Computed values

Formula, Symmetry, System, Theory, Remark, Result
Sr2TbAlSe5, Cmc21, "Tb on Sr's site, site 4a at 0 0.12 0.36, in the growth that favours it most", r2SCAN+rVV10 with HSE06 band edges, further charges may be stable, defect formation energy of the +1 charge state for EF at the valence band edge -1.42 eV; defect formation energy of the 0 charge state for EF at the valence band edge 1.00 eV
monoclinic hafnium molybdate, No. 15, "missing O atom, 8f site at (0.13, 0.46, 0.66), most favorable growth conditions for the defect", r2SCAN with HSE06 band edges, further charges may be stable, defect formation energy of the +2 charge state for EF at the valence band edge -4.22 eV; defect formation energy of the +1 charge state for EF at the valence band edge -1.79 eV
rhombohedral BiScO3 (bismuth scandate), No. 161, "Pb incorporated on the Bi sublattice, under the most favorable growth conditions for the defect", r2SCAN with HSE06 band edges, -, defect formation energy of the +1 charge state for EF at the valence band edge -0.38 eV; defect formation energy of the 0 charge state for EF at the valence band edge 1.04 eV; defect formation energy of the -1 charge state for EF at the valence band edge 2.06 eV
orthorhombic Cd2SiAs4, No. 62, "missing Si atom, under the most favorable growth conditions for the defect", r2SCAN with HSE06 band edges, further charges may be stable, defect formation energy of the +2 charge state for EF at the valence band edge 2.00 eV; defect formation energy of the +1 charge state for EF at the valence band edge 1.56 eV; defect formation energy of the 0 charge state for EF at the valence band edge 1.57 eV; defect formation energy of the -2 charge state for EF at the valence band edge 2.07 eV
Sr2YSbO6, P21/c, "Er on Y's site, in the growth that favours it most", r2SCAN with HSE06 band edges, further charges may be stable, defect formation energy of the 0 charge state for EF at the valence band edge 0.09 eV
CuAl3As2Se2, P-4m2, "O on As's site, in the growth that favours it most", r2SCAN with HSE06 band edges, -, defect formation energy of the +1 charge state for EF at the valence band edge 2.13 eV; defect formation energy of the 0 charge state for EF at the valence band edge 3.15 eV; defect formation energy of the -1 charge state for EF at the valence band edge 4.21 eV
hexagonal Al3BC3, No. 185, "missing B atom, Wyckoff position 4b at (1/3, 2/3, 0.26), growth conditions that minimize the defect formation energy", r2SCAN with HSE06 band edges, further charges may be stable, defect formation energy of the +3 charge state for EF at the valence band edge 1.19 eV; defect formation energy of the +2 charge state for EF at the valence band edge 1.68 eV; defect formation energy of the +1 charge state for EF at the valence band edge 2.39 eV; defect formation energy of the 0 charge state for EF at the valence band edge 3.47 eV; defect formation energy of the -1 charge state for EF at the valence band edge 4.81 eV; defect formation energy of the -2 charge state for EF at the valence band edge 6.66 eV
rhombohedral ScInS2, No. 166, "Zr incorporated on the Sc sublattice, under the most favorable growth conditions for the defect", r2SCAN with HSE06 band edges, -, defect formation energy of the +1 charge state for EF at the valence band edge -0.54 eV; defect formation energy of the 0 charge state for EF at the valence band edge 0.29 eV
rhombohedral Al2(CN2)3, No. 167, "P incorporated on the N sublattice, chemical potentials set by the host's decomposition products", r2SCAN with HSE06 band edges, further charges may be stable, defect formation energy of the +3 charge state for EF at the valence band edge 1.72 eV; defect formation energy of the +2 charge state for EF at the valence band edge 2.00 eV; defect formation energy of the +1 charge state for EF at the valence band edge 2.86 eV; defect formation energy of the 0 charge state for EF at the valence band edge 4.39 eV; defect formation energy of the -1 charge state for EF at the valence band edge 8.63 eV
cubic ZnTe (zinc telluride), No. 216, "Tb incorporated on the Zn sublattice, under the most favorable growth conditions for the defect", r2SCAN+rVV10 with HSE06 band edges, -, defect formation energy of the +1 charge state for EF at the valence band edge 0.67 eV; defect formation energy of the -1 charge state for EF at the valence band edge 4.69 eV; defect formation energy of the -2 charge state for EF at the valence band edge 7.52 eV; defect formation energy of the -3 charge state for EF at the valence band edge 10.01 eV
orthorhombic Ca3AlP3, No. 62, "Ca on the Al site, under the most favorable growth conditions for the defect", r2SCAN with HSE06 band edges, further charges may be stable, defect formation energy of the +1 charge state for EF at the valence band edge 1.73 eV; defect formation energy of the 0 charge state for EF at the valence band edge 1.47 eV; defect formation energy of the -1 charge state for EF at the valence band edge 1.74 eV
monoclinic Ba(N3)2 (barium azide), No. 11, "C incorporated on the N sublattice, 2e site (0.35, 0.25, 0.89), in equilibrium with the decomposition products of the host", r2SCAN with HSE06 band edges, -, defect formation energy of the 0 charge state for EF at the valence band edge 2.32 eV; defect formation energy of the -1 charge state for EF at the valence band edge 3.93 eV
ScSbTe3, Pnma, "interstitial H, in the growth that favours it most", r2SCAN+rVV10 with HSE06 band edges, -, defect formation energy of the +1 charge state for EF at the valence band edge 1.12 eV; defect formation energy of the 0 charge state for EF at the valence band edge 2.02 eV; defect formation energy of the -1 charge state for EF at the valence band edge 2.24 eV
Pb2(BO3)Br, P321, "Si on B's site, in the growth that favours it most", r2SCAN with HSE06 band edges, -, defect formation energy of the +1 charge state for EF at the valence band edge -0.72 eV; defect formation energy of the 0 charge state for EF at the valence band edge 2.73 eV; defect formation energy of the -1 charge state for EF at the valence band edge 5.73 eV
Zn5Se4S, R3m, "Zn vacancy, site 3a at 0 0 0.2, in the growth that favours it most", r2SCAN with HSE06 band edges, further charges may be stable, defect formation energy of the +4 charge state for EF at the valence band edge 2.57 eV; defect formation energy of the +3 charge state for EF at the valence band edge 1.93 eV; defect formation energy of the +2 charge state for EF at the valence band edge 1.82 eV; defect formation energy of the 0 charge state for EF at the valence band edge 2.22 eV; defect formation energy of the -1 charge state for EF at the valence band edge 2.31 eV; defect formation energy of the -2 charge state for EF at the valence band edge 3.41 eV
Ca2Sn, Pnma, "In on Sn's site, in the growth that favours it most", r2SCAN with HSE06 band edges, -, defect formation energy of the 0 charge state for EF at the valence band edge 0.20 eV; defect formation energy of the -1 charge state for EF at the valence band edge 0.29 eV
monoclinic CaGa2O4 (calcium gallate), No. 14, "Pm incorporated on the Ca sublattice, crystallographic site 4e at (0.46, 0.24, 0.15), synthesis conditions most favoring the defect", r2SCAN with HSE06 band edges, further charges may be stable, defect formation energy of the +1 charge state for EF at the valence band edge -3.26 eV; defect formation energy of the 0 charge state for EF at the valence band edge 1.57 eV
Li2CdSiS4, Pmn21, "interstitial H, in the growth that favours it most", r2SCAN with HSE06 band edges, -, defect formation energy of the +1 charge state for EF at the valence band edge -0.35 eV; defect formation energy of the -1 charge state for EF at the valence band edge 4.75 eV
HgCd2Te2Se, Cmc21, "Li on Hg's site, in the growth that favours it most", r2SCAN+rVV10 with HSE06 band edges, -, defect formation energy of the 0 charge state for EF at the valence band edge 0.74 eV; defect formation energy of the -1 charge state for EF at the valence band edge 0.76 eV
monoclinic Al4GeO8, No. 12, "Mg incorporated on the Al sublattice, 4i, frac. coords. 0.24 0 0.64, growth conditions minimizing the defect's E_form", r2SCAN with HSE06 band edges, further charges may be stable, defect formation energy of the 0 charge state for EF at the valence band edge 1.59 eV; defect formation energy of the -1 charge state for EF at the valence band edge 3.29 eV
triclinic YPSe3S, No. 2, "N incorporated on the Se sublattice, 2i, frac. coords. 0.12 0.53 0.77, growth conditions minimizing the defect's E_form", r2SCAN+rVV10 with HSE06 band edges, -, defect formation energy of the +1 charge state for EF at the valence band edge 1.45 eV; defect formation energy of the 0 charge state for EF at the valence band edge 1.64 eV; defect formation energy of the -1 charge state for EF at the valence band edge 2.44 eV
monoclinic AsSF, No. 11, "S on the F site, under the most favorable growth conditions for the defect", r2SCAN+rVV10 with HSE06 band edges, -, defect formation energy of the +1 charge state for EF at the valence band edge 0.38 eV; defect formation energy of the 0 charge state for EF at the valence band edge 0.88 eV; defect formation energy of the -1 charge state for EF at the valence band edge 2.25 eV
spinel zinc thioaluminate, -, "F incorporated on the S sublattice, under the most favorable growth conditions for the defect", r2SCAN with HSE06 band edges, further charges may be stable, defect formation energy of the +1 charge state for EF at the valence band edge -0.81 eV; defect formation energy of the 0 charge state for EF at the valence band edge 2.46 eV; defect formation energy of the -1 charge state for EF at the valence band edge 5.68 eV
stannite Cu2HgGeS4, -, "Cu on the Ge site, under the most favorable growth conditions for the defect", r2SCAN with HSE06 band edges, further charges may be stable, defect formation energy of the -1 charge state for EF at the valence band edge 1.95 eV; defect formation energy of the -2 charge state for EF at the valence band edge 3.03 eV; defect formation energy of the -3 charge state for EF at the valence band edge 4.66 eV
orthorhombic Cu2MgSiSe2S2, No. 42, "P incorporated on the Si sublattice, under the most favorable growth conditions for the defect", r2SCAN with HSE06 band edges, -, defect formation energy of the +1 charge state for EF at the valence band edge 0.64 eV; defect formation energy of the 0 charge state for EF at the valence band edge 2.00 eV; defect formation energy of the -1 charge state for EF at the valence band edge 3.61 eV; defect formation energy of the -2 charge state for EF at the valence band edge 6.05 eV; defect formation energy of the -3 charge state for EF at the valence band edge 8.70 eV
Pb2(SO4)F2, C2/c, "O vacancy, site 8f at -0.01 0.26 0.61, in the growth that favours it most", r2SCAN with HSE06 band edges, further charges may be stable, defect formation energy of the +2 charge state for EF at the valence band edge -2.20 eV; defect formation energy of the +1 charge state for EF at the valence band edge -0.44 eV; defect formation energy of the 0 charge state for EF at the valence band edge 0.74 eV
orthorhombic Al4SnO7, No. 31, "Nd incorporated on the Sn sublattice, under the most favorable growth conditions for the defect", r2SCAN with HSE06 band edges, further charges may be stable, defect formation energy of the +1 charge state for EF at the valence band edge -1.40 eV; defect formation energy of the 0 charge state for EF at the valence band edge 2.12 eV
K2NiF4-type calcium orthogermanate, -, "native Ca interstitial, under the most favorable growth conditions for the defect", r2SCAN with HSE06 band edges, further charges may be stable, defect formation energy of the 0 charge state for EF at the valence band edge 8.87 eV
cubic Li2Mg2P3O9N, No. 198, "missing O atom, 12b site (0.01, 0.89, 0.21), in equilibrium with the compound's decomposition products", r2SCAN with HSE06 band edges, further charges may be stable, defect formation energy of the +2 charge state for EF at the valence band edge -3.62 eV; defect formation energy of the +1 charge state for EF at the valence band edge -0.95 eV; defect formation energy of the 0 charge state for EF at the valence band edge 1.51 eV; defect formation energy of the -1 charge state for EF at the valence band edge 7.47 eV; defect formation energy of the -2 charge state for EF at the valence band edge 14.18 eV
hexagonal gallium(III) nitride, -, "Ge incorporated on the Ga sublattice, under the most favorable growth conditions for the defect", r2SCAN with HSE06 band edges, further charges may be stable, defect formation energy of the +1 charge state for EF at the valence band edge -1.39 eV; defect formation energy of the 0 charge state for EF at the valence band edge 1.78 eV
CaMg2As2, P-3m1, "Mg vacancy, in the growth that favours it most", r2SCAN with HSE06 band edges, -, defect formation energy of the +2 charge state for EF at the valence band edge 2.69 eV; defect formation energy of the 0 charge state for EF at the valence band edge 2.52 eV; defect formation energy of the -1 charge state for EF at the valence band edge 2.54 eV; defect formation energy of the -2 charge state for EF at the valence band edge 2.65 eV
monoclinic In3AlN4, No. 8, "missing N atom, 2a site (0.43, 0, 0.1), in equilibrium with the host's decomposition products", r2SCAN with HSE06 band edges, further charges may be stable, defect formation energy of the +1 charge state for EF at the valence band edge -0.73 eV; defect formation energy of the 0 charge state for EF at the valence band edge 0.67 eV